crystal; space group; functional; remark; result
Pb₂Sn₂S₃Se; Pm, monoclinic; DFT (PBEsol); -; "cell volume 202.2 Å³; number of atoms in the cell 8"
Tl₂CdSnSe₄; I4̄2m, tetragonal; BLYP; -; unit cell volume (Z = 2) 534.4 Å³
antiperovskite Sc3AlC; Pm-3m; DFT (PBEsol); -; conventional cell volume (5 atoms) 89.39 Å³
TaTiCo₆; Cmmm, orthorhombic; DFT (PBEsol); -; "cell volume 184.8 Å³; number of atoms in the cell 16; volume per atom 11.55 Å³"
K₅AuI₄; C2/m, monoclinic; PET-OMAD-S (machine-learned potential); -; "cell volume (Z = 2) 833.7 Å³; volume per atom 41.68 Å³"
Zr3RhO; Cmcm; DFT (r2SCAN); -; "unit cell volume 335.8 Å³; number of formula units Z 4"
Si₂STe₂Se; Cm, monoclinic; HSE06+D3; -; "unit cell volume 398.1 Å³; number of formula units Z 2"
ScHfRh₂; Fm3̄m, cubic; hybrid DFT (HSE06); doubtful: this method may have relaxed the cell to another structure than the given one; "unit-cell volume (Z = 4) 270.6 Å³; volume per atom 16.91 Å³"
ordered Ta₀.₅Nb₀.₅As₂; Cm, monoclinic; DFT (r2SCAN); -; cell volume V (12 atoms) 217.7 Å³
α-titanium; -; DFT (PBE); -; conventional cell volume (2 atoms) 34.59 Å³
Li₆ZnGe₂; P3m1, trigonal; DFT (r2SCAN); -; "cell volume V 132.3 Å³; number of atoms in the cell 9; volume per atom 14.70 Å³"
monoclinic disilver carbonate; -; HSE06+D3; -; "unit cell volume 148.8 Å³; number of formula units Z 2"
barium fluorotitanate (BaTiF₆); Fm3̄m, cubic; DFT (PBEsol); -; unit cell volume (Z = 4) 698.9 Å³
NbWO5; C2/c; DFT (r2SCAN); -; "unit cell volume (28 atoms) 339.4 Å³; volume per atom 12.12 Å³"
Co₂FeAl; Cmmm, orthorhombic; DFT (PBEsol); -; "cell volume 178.5 Å³; number of formula units Z 4"
Al₄CN₂S; I4̄2m, tetragonal; DFT (r2SCAN); -; volume of the unit cell (16 atoms) 201.3 Å³
SnGe₂Si₉; Cm, monoclinic; DFT (r2SCAN); -; volume of the unit cell (24 atoms) 518.7 Å³
K₃LiO₂; Pn3̄m, cubic; MACE-MPA-0 (machine-learned potential); -; "conventional cell volume 243.0 Å³; number of formula units Z 2"
Ba₂SrY₃Ag₃Sn₃; Imm2, orthorhombic; SevenNet-l3i5 (machine-learned potential); -; "unit cell volume 716.0 Å³; number of atoms in the cell 24; volume per atom 29.83 Å³"
InGa₂N₃; Cc, monoclinic; DFT (r2SCAN); -; unit cell volume (Z = 4) 303.4 Å³
Cs₂K₂Cu₃Ag; Pmm2, orthorhombic; DFT (PBEsol); -; "volume of the conventional unit cell 281.1 Å³; number of atoms in the cell 8; volume per atom 35.14 Å³"
Pt₂AgCu₃; P4/mmm, tetragonal; MACE-MPA-0 (machine-learned potential); -; "unit-cell volume (Z = 1) 85.48 Å³; volume per atom 14.25 Å³"
scandium orthoaluminate (ScAlO₃); R3c, rhombohedral; DFT (PBEsol); -; "unit-cell volume (hexagonal axes, Z = 6) 292.5 Å³; volume per atom 9.751 Å³"
TaPt2; Immm; rev-vdW-DF2; -; "cell volume (6 atoms) 95.23 Å³; volume per atom 15.87 Å³"
La2SnO5; P-3m1; r2SCAN+rVV10; -; "cell volume V 967.0 Å³; number of atoms in the cell 64"
TaNbRu₂; P4/mmm, tetragonal; DFT (PBEsol); -; "cell volume 61.90 Å³; number of formula units Z 1"
InGaAsP; Cm, monoclinic; DFT (PBEsol); -; "unit-cell volume 384.5 Å³; number of formula units Z 4"
PbSb2O6-type calcium metaantimonate; P3̄1m, trigonal; DFT (r2SCAN); -; "cell volume 120.4 Å³; number of atoms in the cell 9; volume per atom 13.38 Å³"
Mg₂ZrTiO₆; R3, rhombohedral; DFT (r2SCAN); -; "unit cell volume (hexagonal axes) 649.2 Å³; number of formula units Z 6"
Sr₆Pt₂Au; P3̄1m, trigonal; DFT (r2SCAN); -; "unit-cell volume 351.2 Å³; number of formula units Z 1"
CsAlAsH; P3m1, trigonal; hybrid DFT (HSE06); -; "volume of the unit cell 99.39 Å³; number of atoms in the cell 4"
Bi₄SeS₃Cl₄; Pm, monoclinic; PBE+D3(BJ); -; "unit cell volume 310.2 Å³; number of atoms in the cell 12"